Q: What does SevenNet-0 (machine-learned potential) give for BiNa₂Cs (R3m)?
A: The volume of the conventional unit cell (hexagonal axes, Z = 3) is 545.4 Å³.